With r²SCAN+rVV10, we obtain for Ta2VSe6 in C2/m, No. 12 a cell volume V of 412.4 Å³ and a number of atoms in the cell of 18.

With PET-OMat-S (machine-learned potential), we obtain for TiV3O8 in Cm, No. 8 a unit-cell volume of 289.5 Å³ and a number of atoms in the cell of 24.

With PBEsol+D3, we obtain for CaOCl in C2/m, No. 12 a cell volume V of 221.3 Å³, a number of atoms in the cell of 12 and a volume per atom of 18.44 Å³.

Calculations on Ru4IrCo in P3m1, No. 156 with BEEF-vdW yield a cell volume of 81.69 Å³ and a number of atoms in the cell of 6.

Calculations on HfPdNiAl in F-43m, No. 216 with MS-PBEl yield a unit-cell volume of 240.8 Å³ and a number of formula units Z of 4.

With r2SCAN meta-GGA, we obtain for CoPdNi in Imm2, No. 44 a volume of the unit cell of 73.54 Å³, a number of atoms in the cell of 6 and a volume per atom of 12.26 Å³.

With r2SCAN meta-GGA, we obtain for MgPbSn4Se6 in P2/m, No. 10 a unit cell volume (12 atoms) of 320.9 Å³.

With DFT (PBE), we obtain for PtAgCu3 in R3m, No. 160 a volume of the unit cell (hexagonal axes) of 210.6 Å³ and a number of atoms in the cell of 15.

Calculations on zinc-blende beryllium selenide in F-43m, No. 216 with DFT (PBEsol) yield a volume of the unit cell of 134.9 Å³ and a number of atoms in the cell of 8.

Calculations on SrSb4O6Br2 in I4/mmm with r²SCAN+D3(BJ)-ATM yield a cell volume V of 465.6 Å³, a number of atoms in the cell of 26 and a volume per atom of 17.91 Å³.

With MACE-MPA-0 (machine-learned potential), we obtain for NaAgSe in P4/nmm, No. 129 a cell volume V of 133.9 Å³, a number of formula units Z of 2 and a volume per atom of 22.31 Å³.

Calculations on Nb3W5 in Im-3m, No. 229 with AM05 yield a unit cell volume of 259.1 Å³, a number of formula units Z of 2 and a volume per atom of 16.19 Å³.

With mBEEF, we obtain for Sr2Pd3CuBi4 in P-4m2, No. 115 a unit cell volume (10 atoms) of 250.6 Å³.

Calculations on CaAg4Ga2 in I4/mmm, No. 139 with r2SCAN meta-GGA yield a unit-cell volume of 262.2 Å³, a number of atoms in the cell of 14 and a volume per atom of 18.73 Å³.

Calculations on Ta2V3Mo in R-3m with HSE06 hybrid DFT yield a unit-cell volume (hexagonal axes, 18 atoms) of 274.6 Å³ and a volume per atom of 15.26 Å³.

Calculations on ScTi4N4 in P2/c, No. 13 with r2SCAN meta-GGA yield a conventional cell volume of 392.8 Å³ and a number of atoms in the cell of 36.

Calculations on ZrV2CN2 in P3m1, No. 156 with DFT (PBEsol) yield a volume of the conventional unit cell of 58.29 Å³ and a number of formula units Z of 1.

Calculations on alpha-tantalum with EAM (force field) yield a unit-cell volume (2 atoms) of 36.07 Å³ and a volume per atom of 18.03 Å³.

Calculations on V2Pd in Fmmm, No. 69 with HSE12s yield a unit cell volume (12 atoms) of 161.9 Å³ and a volume per atom of 13.49 Å³.

With DFT (PBEsol), we obtain for Sc3Te2S2 in C2/m a cell volume of 318.2 Å³, a number of atoms in the cell of 14 and a volume per atom of 22.73 Å³.

With r2SCAN meta-GGA, we obtain for arsenic trioxide in Cmc2_1, No. 36 a unit-cell volume (20 atoms) of 353.2 Å³ and a volume per atom of 17.66 Å³.

With Stillinger-Weber (force field), we obtain for Hg8S2Se3Te3 in Pm, No. 6 a volume of the unit cell of 468.1 Å³ and a number of formula units Z of 1.

Calculations on PrRhSi in P4/nmm with r2SCAN meta-GGA (remark: doubtful) yield a unit cell volume of 123.4 Å³, a number of atoms in the cell of 6 and a volume per atom of 20.57 Å³.

Calculations on InGaSbCl in P3m1, No. 156 with vdW-DF-C09 yield a cell volume of 221.2 Å³ and a number of formula units Z of 2.

Calculations on MgGeN2 in P3m1 with DFT-LDA yield a cell volume (4 atoms) of 46.74 Å³.

Calculations on Ga5Al3P8 in P3m1, No. 156 with PET-OMat-S (machine-learned potential) yield a unit-cell volume of 334.3 Å³ and a number of formula units Z of 1.

Calculations on Ca3In2O6 in Pmc21 with r2SCAN meta-GGA yield a cell volume V (Z = 4) of 583.4 Å³.

Calculations on PtNi3GeSi3 in Pm with PET-OMat-S (machine-learned potential) yield a unit cell volume of 106.9 Å³ and a number of atoms in the cell of 8.

With OFR2, we obtain for Y2Pt4PbGa in P-3m1, No. 164 a unit cell volume (Z = 1) of 156.7 Å³.

With rev-vdW-DF2, we obtain for TaI2OF5 in Cm, No. 8 a unit cell volume (Z = 2) of 396.7 Å³.

With r²SCAN+rVV10, we obtain for InGaBr2 in P2_1/m, No. 11 a unit cell volume of 230.6 Å³, a number of formula units Z of 2 and a volume per atom of 28.83 Å³.

With DFT (PBE), we obtain for V2B2N in R-3m, No. 166 a volume of the conventional unit cell (hexagonal axes) of 247.8 Å³ and a number of formula units Z of 6.